Calculated properties

Formula, Space group, Theory, Stiffness matrix element C45 [GPa], Stiffness matrix element C46 [GPa], Stiffness matrix element C56 [GPa]
Sc(OH)I2·5H2O, #2, r2SCAN+rVV10, 2.6, -3.3, -1.9